Simulation summary

Crystal & Space group & Case & Functional & Result \\
\hline
AlSiCN & P3m1 & under biaxial strain of +1.5% in the (11$\bar{2}$0) plane & GGA-PBEsol & lowest optical phonon at the zone centre (negative if imaginary) 239.5 cm⁻¹; mean lattice thermal conductivity at 300 K 240.6 W/(m K); lattice thermal conductivity across the c axis at 300 K 270.5 W/(m K); lattice thermal conductivity along the c axis at 300 K 180.9 W/(m K); mean lattice thermal conductivity at 300 K with a single isotope of each element 247.3 W/(m K) \\
InGa$_{5}$Sb$_{6}$ & R3 & under biaxial strain of -2% in the (0001) plane & PET-OMAD-S (machine-learned potential) & lowest optical phonon at the zone centre (negative if imaginary) 34.94 cm⁻¹ \\
KLiO & P4/nmm & - & r²SCAN & lowest optical phonon at the zone centre (negative if imaginary) 131.3 cm⁻¹ \\
Ga3Al3TeSe2S3 & P31m & - & r2SCAN+D3(BJ) & lowest optical phonon at the zone centre (negative if imaginary) 68.10 cm⁻¹ \\